Calculated properties

O₅SiTe (C2/c, No. 15) / r²SCAN+rVV10 / total magnetic moment per atom 0.00 μB per atom
La₃N₆Th₂U (C2/m, No. 12) / DFT-r2SCAN / total magnetic moment per atom 0.00 μB per atom
Ca₂Nb₂NiO₈ (C2/c, No. 15) / r²SCAN+U / total magnetic moment per atom 0.15 μB per atom
yttrium disulfide (YS₂) (Immm, No. 71) / DFT-r2SCAN / total magnetic moment per atom 0.00 μB per atom
Hf₃Mg₅N₂ (P-3m1, No. 164) / DFT-r2SCAN / total magnetic moment per atom 0.00 μB per atom
Ca₃Cr₂O₁₂Si₃ (Ia-3d, No. 230) / vdW-DF2 (remark: in its own antiferromagnetic order) / total magnetic moment per atom 0.00 μB per atom
CrF₆La (Fm-3m, No. 225), (001) facet, 12.6 Å thick film / PBEsol+U / total magnetic moment per atom 0.38 μB per atom
Mo2CoPt (Pmm2) / DFT-r2SCAN / total magnetic moment per atom 0.00 μB per atom
Zr3MnO (Pm-3m) / DFT-r2SCAN / total magnetic moment per atom 0.56 μB per atom
Fr3Pu2Cl8 (P-1) / r²SCAN+U / total magnetic moment per atom 0.85 μB per atom
CaCo₂O₁₄P₄ (P1, No. 1) / r²SCAN+U / total magnetic moment per atom 0.00 μB per atom
Ga₂₀MoO₄₈Sc₁₁ (F222, No. 22) / DFT-r2SCAN (remark: the magnetic order is undecided) / total magnetic moment per atom 0.01 μB per atom